First-principles data

PBEsol+DMFT gives ZrTiSi (space group I4/mmm, tetragonal) a largest long-lived d-shell local moment in the paramagnetic state of 0.305 Bohr magnetons, an instantaneous d-shell moment (maximum over sites) of 1.660 Bohr magnetons and a quasi-particle mass in units of the bare band mass of 1.221.